First-principles data

DFT-r2SCAN run on Ti4NbIn3 in Cmmm finished: cell volume V (16 atoms) = 295.0 Å³, volume per atom = 18.44 Å³
DFT-r2SCAN run on VAs2 in C2/m finished: cell volume V (12 atoms) = 192.1 Å³
PET-OMAD-S (machine-learned potential) run on In2AlSb3 in I-4m2 finished: cell volume V = 391.5 Å³, number of atoms in the cell = 12
SevenNet-0 (machine-learned potential) run on LaGdY10 in Cm finished: cell volume V (24 atoms) = 792.3 Å³, volume per atom = 33.01 Å³